r²SCAN+rVV10 gives a neutral barium vacancy defect (Vac_{Ba}) in BaPd2BiSb (space group #11) a M_tot(with vacancy) − M_tot(pristine) of 0.00 μB.
r2SCAN gives a neutral selenium vacancy defect (Vac_{Se}) in NaSr3SnSe3 (space group #217) a M_tot(with vacancy) − M_tot(pristine) of 0.00 μB.